vanadium manganese sulfide (VMnS4) (P-1, #2) by PBEsol+DMFT => largest lasting moment of a d shell in the paramagnet 2.914 μB, largest instantaneous moment of a d shell 3.189 μB
Fe2Pt (C2/m), at 9 GPa by PBEsol+DMFT => largest lasting moment of a d shell in the paramagnet 2.356 μB, largest instantaneous moment of a d shell 2.666 μB
Mn3Rh (P-4m2), +1.8% shear strain between [001] and [110] by PBEsol+DMFT => largest lasting moment of a d shell in the paramagnet 1.726 μB, largest instantaneous moment of a d shell 2.638 μB, mass enhancement of the quasiparticles 3.692
orthorhombic Mo2C by PBEsol+DMFT => largest lasting moment of a d shell in the paramagnet 0.065 μB, largest instantaneous moment of a d shell 1.747 μB, mass enhancement of the quasiparticles 1.109